C5H10N10S2 (P-1) / rVV10 (remark: doubtful: two programs disagree under rVV10) / conventional cell volume (Z = 2): 633.0 Å³ / volume per atom: 11.72 Å³